| compound | symmetry | theory | volume of the unit cell (hexagonal axes, Z = 3) [Å³] | volume per atom [Å³] |
|---|---|---|---|---|
| thallium(I) hexafluoroarsenate | #148 | r2SCAN | 363.1 | 15.13 |